DFT results

At the PBEsol level, CuRh₂Zn (space group I-4m2, #119) shows a unit cell volume (8 atoms) of 103.8 Å³.
According to rev-vdW-DF2, CaRh₃Ga₂ (space group P6/mmm, #191) has a unit cell volume (Z = 1) of 103.1 Å³ and a volume per atom of 17.18 Å³.
At the r2SCAN level, Zr₂TcH₂ (space group I4/mmm, #139) shows a unit cell volume (Z = 2) of 127.5 Å³.
According to PBEsol, GeTiO₃ (space group P4mm, #99) has a unit cell volume of 61.89 Å³ and a number of formula units Z of 1.
According to r2SCAN, GdAu₂Li (space group Fm-3m, #225) has a unit cell volume (16 atoms) of 327.4 Å³ and a volume per atom of 20.46 Å³.
According to PET-OMat-S (machine-learned potential), CdSnZn2Te4 (space group I-4) has a unit cell volume (Z = 2) of 562.2 Å³ and a volume per atom of 35.14 Å³.
According to PBEsol, AgCrZrS₄ (space group P2/m, #10) has a unit cell volume (Z = 1) of 136.0 Å³ and a volume per atom of 19.42 Å³.
According to r2SCAN, Zn₃Rh₂GeO₈ (space group C2/m, #12) has a unit cell volume of 300.4 Å³, a number of atoms in the cell of 28 and a volume per atom of 10.73 Å³.